Within DFT (r2SCAN), Na$_{2}$Ra$_{2}$UO$_{2}$S$_{4}$ in No. 2 is found to have a m$_{h}$* at 8° from [1$\bar{1}$0] of 2.3 mₑ, a m$_{h}$* at 14° from [10$\bar{1}$] of 3.8 mₑ and a m$_{h}$* at 7° from [111] of 10 mₑ.

Within DFT (r2SCAN), the copper beryllium gallium selenide CuBeGaSe$_{3}$ in No. 8 is found to have a hole effective mass along [010] of 0.30 mₑ, a hole mass parallel to the c-axis of 1.5 mₑ and a hole effective mass along a* of 32 mₑ.

FeInO$_{2}$Cl$_{2}$ in No. 25 was studied in r2SCAN+U+rVV10, where its effective mass of holes in the a direction equals 1.9 mₑ, its hole effective mass along [010] equals 6.3 mₑ and its hole mass parallel to the c-axis equals 9.0 mₑ.

C15H13NO in Cc was studied in r2SCAN+rVV10, where its hole effective mass along [010] equals 2.0 mₑ and its effective mass of holes in the a direction equals 2.9 mₑ.